{"formula": "Ba12Sr3Mg", "sg": "P4/mmm", "xc": "r2SCAN", "unit-cell volume [Å³]": 982.1, "number of atoms in the cell": 16}
{"formula": "Heusler Ru2HfSn", "sg": "Fm-3m", "xc": "PBE", "unit-cell volume (16 atoms) [Å³]": 268.0, "volume per atom [Å³]": 16.75}
{"formula": "alpha-cristobalite SiO2", "xc": "Tersoff (force field)", "unit-cell volume [Å³]": 183.7, "number of atoms in the cell": 12, "volume per atom [Å³]": 15.31}
{"formula": "α-TiPt", "xc": "PET-OMat (a learned potential that was trained on PBE), at its own relaxed structure and not DFT's", "unit-cell volume [Å³]": 62.68, "number of atoms in the cell": 4}
{"formula": "cubic ordered PtIn1.5Ga0.5", "sg": "Pn-3m", "xc": "r2SCAN", "unit-cell volume (12 atoms) [Å³]": 251.0, "volume per atom [Å³]": 20.92}
{"formula": "monoclinic LaHfCuAs3", "sg": "P21/m", "xc": "r2SCAN", "unit-cell volume [Å³]": 270.2, "number of formula units Z": 2}
{"formula": "triclinic CuW2O6", "sg": "P-1", "xc": "r2SCAN", "unit-cell volume (Z = 8) [Å³]": 944.6}
{"formula": "LuAl3C3", "sg": "P63/mmc", "xc": "r2SCAN", "unit-cell volume (14 atoms) [Å³]": 169.7, "volume per atom [Å³]": 12.12}
{"formula": "trigonal PaPo2", "sg": "P-3m1", "xc": "r2SCAN+D4", "unit-cell volume (Z = 1) [Å³]": 124.1}
{"formula": "hexagonal WRe4OsC3", "sg": "P-6m2", "xc": "r2SCAN", "unit-cell volume [Å³]": 208.3, "number of atoms in the cell": 18}
{"formula": "tetragonal Cs2PdF5", "sg": "P4/mmm", "xc": "r2SCAN", "unit-cell volume (8 atoms) [Å³]": 176.0, "volume per atom [Å³]": 22.00}
{"formula": "cubic Zr4Ag3Pd5Sn4", "sg": "P-43m", "xc": "r2SCAN", "unit-cell volume [Å³]": 295.6, "number of atoms in the cell": 16}
{"formula": "Zr2Ge3", "sg": "Pmma", "xc": "r2SCAN", "unit-cell volume [Å³]": 1477, "number of formula units Z": 16}
{"formula": "monoclinic BaZrAs2O8", "sg": "C2/m", "xc": "PBEsol", "unit-cell volume [Å³]": 382.2, "number of atoms in the cell": 24}
{"formula": "hexagonal Sr3AlN3", "sg": "P63/m", "xc": "HSE06", "unit-cell volume [Å³]": 267.5, "number of atoms in the cell": 14}
{"formula": "rhombohedral CrNb3Se8", "sg": "R3m", "xc": "r2SCAN+rVV10", "unit-cell volume (hexagonal axes, 36 atoms) [Å³]": 791.3, "volume per atom [Å³]": 21.98}
{"formula": "monoclinic TaNbAs2", "sg": "Pc", "xc": "MS-B86bl", "unit-cell volume [Å³]": 138.0, "number of formula units Z": 2}
{"formula": "tetragonal Ca5Au4Ge", "sg": "P4/mmm", "xc": "r2SCAN", "unit-cell volume [Å³]": 234.8, "number of atoms in the cell": 10}
{"formula": "trigonal Au4CuIn", "sg": "P3m1", "xc": "PBEsol", "remark": "doubtful", "unit-cell volume (Z = 1) [Å³]": 101.7, "volume per atom [Å³]": 16.94}
{"formula": "cubic Ba3V2S8", "sg": "I-43d", "xc": "r2SCAN", "unit-cell volume (Z = 8) [Å³]": 3044}
{"formula": "trigonal ReSn2S2Se4", "sg": "P3m1", "xc": "rev-vdW-DF2", "unit-cell volume [Å³]": 207.6, "number of formula units Z": 1}
{"formula": "monoclinic Ta3WSi8", "sg": "C2", "xc": "PET-OMat-S (machine-learned potential)", "remark": "doubtful", "unit-cell volume (24 atoms) [Å³]": 354.0}
{"formula": "BiNbO4", "sg": "Cmc21", "xc": "r2SCAN", "unit-cell volume (24 atoms) [Å³]": 333.8}
{"formula": "C12H22Br2MgN10O6", "sg": "P-1", "xc": "r2SCAN+rVV10", "unit-cell volume [Å³]": 538.0, "number of atoms in the cell": 53}
{"formula": "trigonal PtTe2", "sg": "P-3m1", "xc": "LDA", "unit-cell volume (Z = 1) [Å³]": 70.43}
{"formula": "monoclinic RbLiMg3O4", "sg": "Cm", "xc": "SevenNet-l3i5+D3(BJ) (machine-learned potential)", "unit-cell volume [Å³]": 228.7, "number of atoms in the cell": 18, "volume per atom [Å³]": 12.70}
{"formula": "tetragonal LiAuSb", "sg": "P4/nmm", "xc": "r2SCAN+rVV10", "unit-cell volume (6 atoms) [Å³]": 132.1}
{"formula": "tetragonal BeZnSe2", "sg": "I-42d", "xc": "LDA", "unit-cell volume [Å³]": 302.9, "number of atoms in the cell": 16, "volume per atom [Å³]": 18.93}
{"formula": "hexagonal NiPd5", "sg": "P-6m2", "xc": "r2SCAN", "unit-cell volume (Z = 1) [Å³]": 86.64, "volume per atom [Å³]": 14.44}
{"formula": "GdAgS2", "sg": "R3m", "xc": "PBE", "unit-cell volume (hexagonal axes) [Å³]": 323.6, "number of formula units Z": 3, "volume per atom [Å³]": 26.97}
{"formula": "RaPbSO6", "sg": "P312", "xc": "r2SCAN", "unit-cell volume [Å³]": 137.3, "number of atoms in the cell": 9}
{"formula": "rhombohedral Ag2YInI6", "sg": "R3", "xc": "HSE06", "unit-cell volume (hexagonal axes) [Å³]": 1157, "number of atoms in the cell": 30}